Computed values

Formula	Symmetry	Method	Result
TiHf2ScP4	P2/m, no. 10	r²SCAN	average volume per atom 17.5 Å^3/atom
AlTlRb2Cl6	P21/c, no. 14	r2SCAN+rVV10	E_hull 33 meV per atom; cohesive energy of the solid 3.49 eV per atom; density 3.52 g cm⁻³; SOC-corrected formation energy -1.911 eV per atom
Nb8Sn	I4/mmm	GGA-PBEsol	enthalpy of formation -0.05 eV per atom
Al4Sc3YGe4	Cm, no. 8	SevenNet-0 (machine-learned potential)	enthalpy of formation -0.64 eV per atom